Formula, Space group, Theory, Result
monoclinic Cu3LiO6Ti2, C2/m, r²SCAN, self-trapping energy of the electron polaron 0.11 eV; electron polaron level below the CBM 0.57 eV
K4V2O7, P212121, r²SCAN, self-trapping energy of the electron polaron 0.90 eV; electron polaron level below the CBM 1.97 eV; EST (electron localised on a metal or metalloid) 0.90 eV